First-principles data

formula; symmetry; method; states at the Fermi level per eV per atom of its element (Sc 3d); states at the Fermi level per eV per atom of its element (Te 5s); states at the Fermi level per eV per atom of its element (Te 5p)
Sc3Te4; C2/m; r²SCAN+rVV10; 0.66; 0.002; 0.048